{"formula": "Li7Ag2As3", "sg": "P63/m", "xc": "r2SCAN+rVV10", "cell volume V [Å³]": 395.5, "number of formula units Z": 2}
{"formula": "monoclinic Cu2Ga2Se2TeS", "sg": "C2, #5", "xc": "PET-MAD-S 1.6 (machine-learned potential)", "unit-cell volume [Å³]": 356.4, "number of formula units Z": 2}
{"formula": "cubic ZrCu2Cd", "sg": "Fm-3m, #225", "xc": "GGA-PBE", "cell volume V (Z = 4) [Å³]": 264.1}
{"formula": "SrCa15Al24O52", "sg": "R3m", "xc": "r²SCAN", "cell volume V (hexagonal axes) [Å³]": 4104, "number of formula units Z": 3, "volume per atom [Å³]": 14.87}
{"formula": "orthorhombic MgSi2P2S2", "sg": "Fdd2, #43", "xc": "r²SCAN", "volume of the unit cell (Z = 8) [Å³]": 1154}
{"formula": "orthorhombic Be2PN3", "sg": "Cmc21, #36", "xc": "r2SCAN+rVV10", "unit cell volume (Z = 4) [Å³]": 186.7, "volume per atom [Å³]": 7.780}
{"formula": "Be4Te3O", "sg": "P-43m", "xc": "MACE-MPA-0 (machine-learned potential)", "unit cell volume [Å³]": 140.3, "number of atoms in the cell": 8}
{"formula": "BeGeTeO6", "sg": "P42nm", "xc": "r²SCAN", "cell volume V [Å³]": 168.5, "number of formula units Z": 2, "volume per atom [Å³]": 9.360}
{"formula": "dhcp FeH", "sg": "P63/mmc", "xc": "r²SCAN", "unit cell volume [Å³]": 54.56, "number of atoms in the cell": 8}
{"formula": "tetragonal Mn8Co10NiPd", "sg": "I4/mmm, #139", "xc": "MACE-MPA-0 (machine-learned potential)", "cell volume [Å³]": 477.8, "number of atoms in the cell": 40}
{"formula": "AlBPSb", "sg": "Pm", "xc": "PET-OMAD-S (machine-learned potential)", "unit cell volume (8 atoms) [Å³]": 150.8}
{"formula": "monoclinic In5BAs6", "sg": "Pm, #6", "xc": "PET-OMAD-S (machine-learned potential)", "conventional cell volume (12 atoms) [Å³]": 305.2, "volume per atom [Å³]": 25.43}
{"formula": "rhombohedral GaSc2AlO6", "sg": "R3, #146", "xc": "SevenNet-0 (machine-learned potential)", "cell volume (hexagonal axes, 30 atoms) [Å³]": 316.2, "volume per atom [Å³]": 10.54}
{"formula": "orthorhombic KTlAl2H8", "sg": "Cmmm, #65", "xc": "RPBE", "remark": "doubtful", "cell volume (24 atoms) [Å³]": 309.7, "volume per atom [Å³]": 12.90}
{"formula": "FeRu", "sg": "R-3m", "xc": "GGA-PBEsol", "remark": "not the ground state", "unit cell volume (hexagonal axes) [Å³]": 72.99, "number of formula units Z": 3}
{"formula": "trigonal RuGe4", "sg": "P3121, #152", "xc": "BEEF-vdW", "unit cell volume [Å³]": 272.1, "number of atoms in the cell": 15, "volume per atom [Å³]": 18.14}
{"formula": "cubic BaB6", "sg": "Pm-3m, #221", "xc": "PET-MAD-S 1.6 (machine-learned potential)", "cell volume (7 atoms) [Å³]": 77.85}
{"formula": "tetragonal KTl8ScTe6", "sg": "I4/m, #87", "xc": "r2SCAN+rVV10", "unit-cell volume [Å³]": 1031, "number of atoms in the cell": 32}
{"formula": "LaZrGe", "sg": "Fmmm", "xc": "r²SCAN", "conventional cell volume (24 atoms) [Å³]": 612.3}
{"formula": "orthorhombic PdAu5", "sg": "Cmmm, #65", "xc": "r2SCAN+rVV10", "unit cell volume [Å³]": 201.1, "number of atoms in the cell": 12}
{"formula": "rhombohedral La2LuAlO6", "sg": "R-3, #148", "xc": "SevenNet-0+D3(BJ) (machine-learned potential)", "unit cell volume (hexagonal axes) [Å³]": 379.9, "number of atoms in the cell": 30, "volume per atom [Å³]": 12.66}
{"formula": "CaFe2Ag3Al6", "sg": "P6/mmm", "xc": "GGA-PBE", "unit-cell volume (12 atoms) [Å³]": 203.9}
{"formula": "orthorhombic MgHg2Zn3Te6", "sg": "Pmm2, #25", "xc": "PET-OMat-S (machine-learned potential)", "cell volume [Å³]": 392.4, "number of formula units Z": 1}
{"formula": "Re3Ir", "sg": "I4/mmm", "xc": "GGA-PBEsol", "unit-cell volume [Å³]": 115.1, "number of atoms in the cell": 8}
{"formula": "monoclinic AcI3", "sg": "P21/m, #11", "xc": "r2SCAN+rVV10", "conventional cell volume [Å³]": 346.4, "number of formula units Z": 2}
{"formula": "orthorhombic Sc7Ni2S2", "sg": "Imm2, #44", "xc": "r²SCAN", "unit cell volume (22 atoms) [Å³]": 411.4}
{"formula": "YBi2O4Cl", "sg": "P4/mmm", "xc": "PET-MAD-S 1.6 (machine-learned potential)", "unit-cell volume [Å³]": 133.9, "number of formula units Z": 1}
{"formula": "Ta5Ni2Ge3", "sg": "Cmc21", "xc": "r²SCAN", "cell volume V (Z = 4) [Å³]": 617.2, "volume per atom [Å³]": 15.43}
{"formula": "orthorhombic CsCuCl2", "sg": "Cmcm, #63", "xc": "PET-MAD-S 1.6 (machine-learned potential)", "conventional cell volume (16 atoms) [Å³]": 430.7}
{"formula": "tetragonal Lu2NiGa", "sg": "P4/mmm, #123", "xc": "GGA-PBEsol", "cell volume [Å³]": 75.47, "number of formula units Z": 1, "volume per atom [Å³]": 18.87}
{"formula": "cubic CaY7Bi8", "sg": "Fm-3m, #225", "xc": "r²SCAN", "volume of the unit cell (64 atoms) [Å³]": 2038}
{"formula": "SrB2O3F2", "sg": "P321", "xc": "HSE", "unit cell volume [Å³]": 78.40, "number of atoms in the cell": 8, "volume per atom [Å³]": 9.800}